* tetragonal cesium superoxide: DFT-PBEsol volume of the conventional unit cell (6 atoms) 133.5 Å³
* LiCu5Si2 (P4/mmm): DFT-PBEsol volume of the conventional unit cell 92.00 Å³, number of atoms in the cell 8
* Zr2TiZn3 (P4/mmm): DFT (r2SCAN) volume of the conventional unit cell (6 atoms) 103.7 Å³, volume per atom 17.28 Å³
* AlB2N3 (P-6m2): PBE+D3(BJ) volume of the conventional unit cell (Z = 2) 128.8 Å³, volume per atom 10.74 Å³
* L12 TiIr3 (Pm-3m): SCAN+rVV10 volume of the conventional unit cell (4 atoms) 54.80 Å³
* GaAl2PAs2 (P3m1): GFN1-xTB (tight binding) volume of the conventional unit cell (6 atoms) 132.5 Å³, volume per atom 22.09 Å³
* wurtzite zinc telluride: r2SCAN+D4 volume of the conventional unit cell (4 atoms) 112.9 Å³
* Cs4AuH2Cl (P2/m): r2SCAN+rVV10 volume of the conventional unit cell 296.4 Å³, number of atoms in the cell 8